Simulation summary

formula; space group; method; shear modulus G [GPa]; elastic modulus (E) [GPa]
Mn3Fe; Pmmm; r²SCAN; 55; 136